Computed values

Crystal, Space group, Theory, Result
chalcopyrite ZnGeP2, -, LDA, unit-cell volume 306.9 Å³; number of formula units Z 4; volume per atom 19.18 Å³
orthorhombic NiRhGe, Pnma, r2SCAN, unit-cell volume (12 atoms) 153.5 Å³